DFT results

BiTiS2 in R-3m | DFT-r2SCAN | cell volume V (hexagonal axes) 263.5 Å³ | number of formula units Z 3
FeO3Y in R3m, No. 160 | DFT-r2SCAN | cell volume V (hexagonal axes) 188.7 Å³ | number of atoms in the cell 15